When NbTe$_4$(100)/AgScO$_2$(11-20) is calculated with r²SCAN+rVV10 with HSE06 band edges (remark: this method failed a lab check: a barrier's change between two metals on one substrate), the electron barrier is 2.02 eV and the hole barrier is 1.50 eV.
When the WC–α-Ga$_2$O$_3$(0001) interface is calculated with r²SCAN with HSE06 band edges (remark: this method failed its lab check), the electron barrier is 0.81 eV and the hole barrier is 3.82 eV.
When ThN(100)/Sb$_2$S$_3$(100) is calculated with r²SCAN+rVV10 with HSE06 band edges (remark: this method failed a lab check: a barrier's change between two metals on one substrate), the electron barrier is 0.37 eV and the hole barrier is 1.41 eV.
When NiSi$_2$(110)/LuNbO$_4$(010) is calculated with r²SCAN+rVV10 with HSE06 band edges (remark: this method failed a lab check: a barrier's change between two metals on one substrate), the electron barrier is 0.51 eV and the hole barrier is 4.69 eV.